Calculated properties

GeGa$_{2}$S$_{4}$ (I$\bar{4}$m2) / PET-OMat-S (machine-learned potential) / volume of the unit cell (14 atoms) 276.0 Å³ / volume per atom 19.71 Å³